r²SCAN+rVV10 predicts that C26H36Br2N4O6 (space group P-1) has a mean Bader basin volume (C) of 8.4 Å³, a mean Bader basin volume (H) of 6.0 Å³, a mean Bader basin volume (O) of 16.8 Å³, a mean Bader basin volume (N) of 13.8 Å³ and a mean Bader basin volume (Br) of 36.1 Å³. r²SCAN+rVV10 gives RbKP$_{3}$ (space group Fmmm) a mean Bader basin volume (Rb) of 30.3 Å³, a mean Bader basin volume (K) of 21.5 Å³ and a mean Bader basin volume (P) of 32.0 Å³. r2SCAN predicts that CaPd$_{2}$Al$_{5}$ (space group Immm) has a mean Bader basin volume (Ca) of 14.5 Å³, a mean Bader basin volume (Pd) of 34.5 Å³ and a mean Bader basin volume (Al) of 12.4 Å³. r2SCAN predicts that SrLa3In2 (space group Pmm2) has a mean Bader basin volume (Sr) of 23.0 Å³, a mean Bader basin volume (La) of 29.5 Å³ and a mean Bader basin volume (In) of 46.1 Å³. r2SCAN gives Ni15IrGe4 (space group P4/mmm) a mean Bader basin volume (Ni) of 10.5 Å³, a mean Bader basin volume (Ir) of 15.9 Å³ and a mean Bader basin volume (Ge) of 12.5 Å³. r²SCAN+rVV10 gives (NH$_{4}$)$_{2}$NbCl$_{6}$ (space group Fm$\bar{3}$m) a mean Bader basin volume (N) of 15.0 Å³, a mean Bader basin volume (H) of 2.9 Å³, a mean Bader basin volume (Nb) of 11.9 Å³ and a mean Bader basin volume (Cl) of 29.1 Å³. r2SCAN gives La$_{3}$Ta$_{2}$P$_{2}$N$_{4}$ (space group I4/mmm) a mean Bader basin volume (La) of 19.2 Å³, a mean Bader basin volume (Ta) of 12.9 Å³, a mean Bader basin volume (P) of 26.8 Å³ and a mean Bader basin volume (N) of 13.5 Å³. r2SCAN predicts that NaCrAsO (space group Pmma) has a mean Bader basin volume (Na) of 9.8 Å³, a mean Bader basin volume (Cr) of 9.8 Å³, a mean Bader basin volume (As) of 33.4 Å³ and a mean Bader basin volume (O) of 14.8 Å³. r²SCAN+rVV10 predicts that La$_{4}$Sb$_{2}$AsSe (space group P2/m) has a mean Bader basin volume (La) of 23.9 Å³, a mean Bader basin volume (Sb) of 43.0 Å³, a mean Bader basin volume (As) of 36.9 Å³ and a mean Bader basin volume (Se) of 35.1 Å³. r2SCAN gives Hf4MnIr2 (space group R-3m) a mean Bader basin volume (Hf) of 14.3 Å³, a mean Bader basin volume (Mn) of 15.3 Å³ and a mean Bader basin volume (Ir) of 29.1 Å³. r²SCAN+U+rVV10 gives NiBr$_{2}$ (space group R$\bar{3}$m) a mean Bader basin volume (Ni) of 11.0 Å³ and a mean Bader basin volume (Br) of 30.0 Å³. r2SCAN gives LaPtGa (space group P6$_{3}$/mmc) a mean Bader basin volume (La) of 21.6 Å³, a mean Bader basin volume (Pt) of 28.5 Å³ and a mean Bader basin volume (Ga) of 18.3 Å³.